r2SCAN+D3(BJ)-ATM run on Fr2 Ga2 O1 P2 in C2/m, monoclinic finished: unit cell volume (14 atoms) = 358.4 Å³
PBEsol run on Sr3SiN3 in R-3 finished: cell volume (hexagonal axes, 42 atoms) = 750.8 Å³
r2SCAN+rVV10 run on H1 La2 Nd2 in P4/mmm, tetragonal finished: conventional cell volume (5 atoms) = 142.6 Å³, volume per atom = 28.52 Å³
r2SCAN run on Cu3 Ga2 Sc1 in P6_3/mmc, hexagonal finished: unit cell volume = 173.0 Å³, number of atoms in the cell = 12, volume per atom = 14.42 Å³
PET-OMat-S (machine-learned potential) run on Al1 As2 Bi2 Ga3 in Cm, monoclinic finished: cell volume = 453.8 Å³, number of formula units Z = 2
PET-MAD-S 1.6 (machine-learned potential) run on C1 Ge3 Si3 Sn1 in Cm, monoclinic finished: volume of the unit cell (Z = 2) = 314.4 Å³, volume per atom = 19.65 Å³
HSE06 run on Ba1 Bi1 N3 in Pm-3m, cubic finished: cell volume (Z = 1) = 82.20 Å³
MACE-MPA-0 (machine-learned potential) run on Ni1 Pt1 Ru1 V1 in Pmmm, orthorhombic finished: unit cell volume (4 atoms) = 53.28 Å³
HSE06 run on CaYPt4Zn2 in P-6m2 finished: conventional cell volume (Z = 1) = 152.7 Å³
LDA run on Se8 Sn1 Ta2 W1 in P3m1, trigonal finished: unit cell volume (12 atoms) = 254.3 Å³
GFN1-xTB (tight binding) run on Al1 As3 Ga2 in P3m1, trigonal finished: cell volume = 139.3 Å³, number of formula units Z = 1
rev-vdW-DF2 run on Ga1 Ge1 Sr1 in P6_3/mmc, hexagonal finished: unit cell volume (Z = 4) = 299.0 Å³
r2SCAN+rVV10 run on Mo1 S1 Se3 Sn1 in Pm, monoclinic finished: conventional cell volume = 141.4 Å³, number of formula units Z = 1, volume per atom = 23.57 Å³
WC run on Cu1 H3 K1 in I4/mmm, tetragonal finished: unit cell volume = 221.2 Å³, number of formula units Z = 4
MACE-MPA-0 (machine-learned potential) run on As1 Sc2 Se1 in R-3m, rhombohedral finished: unit cell volume (hexagonal axes) = 247.8 Å³, number of atoms in the cell = 12
r2SCAN run on Ge1 Y1 Zn1 in P6_3/mmc, hexagonal finished: unit-cell volume = 241.4 Å³, number of formula units Z = 4
SevenNet-0 (machine-learned potential) run on N1 Ta1 in P6_3/mmc, hexagonal finished: unit-cell volume = 43.73 Å³, number of atoms in the cell = 4, volume per atom = 10.93 Å³
r2SCAN run on Co1 Sn1 Zr1 in P-62m, hexagonal finished: volume of the unit cell (9 atoms) = 158.7 Å³
r2SCAN+D3(BJ) run on Bi2 Sb4 Se3 Te6 in Cm, monoclinic finished: unit cell volume (Z = 2) = 948.0 Å³, volume per atom = 31.60 Å³
r2SCAN run on Pb3 S3 Se1 Sn1 in Pmmm, orthorhombic finished: cell volume V = 214.8 Å³, number of formula units Z = 1
SCAN run on As1 Ba1 Ca1 I1 in Pmm2, orthorhombic finished: volume of the conventional unit cell (4 atoms) = 190.4 Å³, volume per atom = 47.60 Å³
r2SCAN+U run on Ga2 Mg1 O6 V1 in P1, triclinic finished: volume of the unit cell (10 atoms) = 98.30 Å³, volume per atom = 9.830 Å³
r2SCAN run on Al1 Li1 O4 Si1 in I-4, tetragonal finished: unit cell volume (Z = 2) = 161.1 Å³
r2SCAN+U run on Ca8ZnBeFe6Si16O48 in C2 finished: unit cell volume = 1797 Å³, number of atoms in the cell = 160, volume per atom = 11.23 Å³